We ran HSE06 on K2NaYCl6 (P21/c) and found that its calculated band gap E$_{g}$ is 6.86 eV.
We ran HSE06 on Fr$_{2}$RbTaTe$_{4}$ (I$\bar{4}$2m) and found that its calculated band gap E$_{g}$ is 2.13 eV.